Calculated properties

formula	symmetry	method	result
tetragonal PSe₆Sr₂Y	#140	r²SCAN	unit cell volume 1122 Å³; number of formula units Z 4
α-quartz silicon(IV) oxide	-	PET-OMat-S (machine-learned potential)	unit cell volume 119.7 Å³; number of atoms in the cell 9